First-principles data

- monoclinic PbAtBr₂ (space group #12): r2SCAN+rVV10 ⟨V_Bader⟩(Pb) 25.1 Å³, ⟨V_Bader⟩(At) 49.6 Å³, ⟨V_Bader⟩(Br) 38.2 Å³
- tetragonal Ca₈Sb₅Te (space group #82), (301) facet, terminated by CaSb₂ over 2 Ca: r2SCAN+rVV10 work function Φ 4.15 eV
- O-phase Ti₂NbAl: DFT (r2SCAN) ⟨V_Bader⟩(Ti) 12.6 Å³, ⟨V_Bader⟩(Nb) 22.0 Å³, ⟨V_Bader⟩(Al) 19.9 Å³
- WTeSe (space group C2/m): r2SCAN+rVV10 lattice vibrational free energy at 50 K 29 meV per atom, lattice vibrational free energy at 100 K 24 meV per atom, lattice vibrational free energy at 200 K 4 meV per atom, lattice vibrational free energy at 298 K -27 meV per atom, lattice vibrational free energy at 600 K -167 meV per atom, lattice vibrational free energy at 1000 K -411 meV per atom
- beta-lithium phosphate, C_O center, Wyckoff position 4b at (0.21, 0.69, 0.4): hybrid DFT (HSE06) double acceptor level (−1/−2) above Ev 6.31 eV, double acceptor level (−1/−2) below Ec 1.70 eV
- orthorhombic LaIr₅Si₂ (space group #71): DFT (r2SCAN) electric field gradient Vzz at La 3.76 ×10²¹ V/m², η of the EFG at La 0.42, La quadrupolar coupling magnitude 18.7 MHz, max. NQR freq. (La) 3.94 MHz, electric field gradient Vzz at Si 3.55 ×10²¹ V/m²
- Ti3Nb (space group Amm2): OFR2 density of electronic states g(E) within roughly 0.2 eV on either side of the Fermi level 1.643 states/eV per atom, avg. Fermi velocity vF 2.511 10⁵ m/s
- YCuOSe (space group P4/nmm), F on Se's site, in the growth that favours it most: r2SCAN with HSE06 band edges (remark: further charges may be stable) formation energy in the +1 charge state with the Fermi level at the valence band maximum 1.47 eV, formation energy in the -1 charge state with the Fermi level at the valence band maximum 3.66 eV